orthorhombic MgZr2O5 [No. 63]
functional: diffusion Monte Carlo on cohesion (with LDA's fixed nodes, against r2SCAN)
DMC correction to the cohesive energy: 0.05 eV/atom

tetragonal ZnHg4Se2Te3 [No. 119]
functional: PBEsol
lowest zone-center optical phonon frequency (negative if imaginary): 16.45 cm-1

monoclinic PbGaPuO5 [No. 15]
functional: r2SCAN+U
gallium 4p occupation number per atom: 0.8
mean energy of the filled gallium 4p states measured from the valence band edge: -3.59 eV
plutonium 6d occupation number per atom: 1.5
mean energy of the filled plutonium 6d states measured from the valence band edge: -3.73 eV
plutonium 5f occupation number per atom: 4.6
mean energy of the filled plutonium 5f states measured from the valence band edge: -1.91 eV

NaAl(CO3)(OH)2 [Imma]
functional: r2SCAN
theoretical density: 2.45 g/cm³
E_coh: 5.09 eV/atom
observed: density 2.44 g/cm³ (dawsonite, specific gravity)

monoclinic As3SI7 [No. 8]
functional: r2SCAN+rVV10
mean Bader charge on arsenic atoms: 0.69 e
mean Bader charge on sulfur atoms: -0.58 e
mean Bader charge on iodine atoms: -0.21 e

InSbSe2 [R-3m], holes
functional: r2SCAN + SOC
remark: The undoped crystal's own electrons and holes change the coefficient by 10 μV/K or more up to 10²⁰ per cm³ at 300 K, up to 10²⁰ at 600 K and up to 10²⁰ at 900 K, and the second set's often at heavier doping and lower temperature too. Those values hang on the overlap, and on giving electrons and holes the same relaxation time. r2SCAN can close a real gap. HSE06 gives these bands no gap
Seebeck coefficient (1e+18 cm⁻³ doping, 300 K): 4 μV/K
Seebeck coefficient (1e+19 cm⁻³ doping, 300 K): 12 μV/K
Seebeck coefficient (1e+20 cm⁻³ doping, 300 K): 73 μV/K
Seebeck coefficient (1e+21 cm⁻³ doping, 300 K): 39 μV/K

SrCa2O3 [P-3m1], at 12 GPa
functional: r2SCAN
remark: without LO-TO splitting
maximum zone-center phonon frequency (no LO-TO splitting): 555 cm-1

orthorhombic BaZn3Ga2 [No. 63]
functional: LDA
V/N: 19.1 A^3/atom